DFT results

compound  symmetry  theory  result
Ti3P-type Nb3Si  P42/n  r2SCAN  unit cell volume (Z = 8) 544.3 Å³
ferric oxide  No. 12  PBE  unit cell volume 219.4 Å³; number of atoms in the cell 20
BaTiS3  P4mm  WC  conventional cell volume (Z = 1) 108.7 Å³
As2SO6  P21212  r2SCAN+rVV10  cell volume V (Z = 2) 251.1 Å³
stannane  No. 63  PBEsol  unit cell volume (Z = 4) 203.8 Å³
Al6P2AsSb3  No. 156  HISS  unit cell volume 298.3 Å³; number of atoms in the cell 12
TaRh  No. 129  PBEsol  unit cell volume 63.02 Å³; number of atoms in the cell 4; volume per atom 15.76 Å³
cuprous oxide  No. 227  HSE06  unit cell volume (Z = 8) 603.3 Å³